DFT results

| Compound | Symmetry | System | Theory | Os Mössbauer isomer shift with respect to the ¹⁸⁹Ir source [mm/s] |
|---|---|---|---|---|
| Na3Ni2OsO6 | C2/m, No. 12 | 189Os Mössbauer spectroscopy | r2SCAN meta-GGA | -0.17 |
| WOs3 | P63/mmc, No. 194 | 189Os Mössbauer spectroscopy | r2SCAN meta-GGA | -0.75 |